Compound  Symmetry  Method  Result
Au₈Ag  No. 139  PET-OMat-S (machine-learned potential)  cell volume 324.5 Å³; number of formula units Z 2; volume per atom 18.03 Å³
KLaSe₂  No. 164  WC  cell volume (4 atoms) 128.1 Å³
ScIrAl  No. 62  r²SCAN  cell volume (12 atoms) 204.2 Å³
HgMg₃S₂Se₂  No. 156  r²SCAN+D3(BJ)  cell volume 199.8 Å³; number of formula units Z 1
MnZn3  P63/mmc  CHGNet 0.3.0 (machine-learned potential)  cell volume (Z = 2) 113.9 Å³; volume per atom 14.24 Å³
Zn₃TeS₂  No. 9  HSE06  cell volume (Z = 4) 544.1 Å³
YSc₂Ag₃  No. 123  r²SCAN  cell volume 126.9 Å³; number of atoms in the cell 6; volume per atom 21.15 Å³
SnPbGe₃Si₃  No. 6  LDA  cell volume 190.7 Å³; number of formula units Z 1
cubic antiperovskite Ba₃NBi  -  PBE  cell volume (5 atoms) 173.4 Å³; volume per atom 34.68 Å³
K₃MnN₃  No. 12  r²SCAN  cell volume 494.2 Å³; number of formula units Z 4; volume per atom 17.65 Å³
Cd₆SeS₅  No. 8  PET-OMAD-S+D3(BJ) (machine-learned potential)  cell volume 588.9 Å³; number of atoms in the cell 24; volume per atom 24.54 Å³
CaMg₂Al₂N₄  No. 8  r²SCAN  cell volume (18 atoms) 215.1 Å³; volume per atom 11.95 Å³
VFeP  Pnma  r²SCAN  cell volume (Z = 4) 135.1 Å³; volume per atom 11.26 Å³
Ac₅Ge₈  No. 15  HSE06  cell volume 1457 Å³; number of formula units Z 4
Zr₃C₂Bi₂  No. 166  r²SCAN+D4  cell volume (hexagonal axes) 420.4 Å³; number of atoms in the cell 21; volume per atom 20.02 Å³
Zr4VGe3  I4/mcm  HSE06  cell volume (Z = 4) 578.8 Å³; volume per atom 18.09 Å³